* CdSb2 (I4122), temperature: 300, bands: hse06, carriers: holes, doping: 19: perturbation theory (r2SCAN) ε_∞ (AMSET input) 18.4
* orthorhombic CdMgSb2 (No. 19), temperature: 900, bands: hse06, carriers: holes, doping: 19: perturbation theory (r2SCAN) ε_∞ (AMSET input) 15.8